DFT results

At the PBEsol level, Li2BiSe2Br (P-3m1) shows a share of the other modes' expansion at 300 K that stiffening modes cancel, by PBEsol of 0.0 %.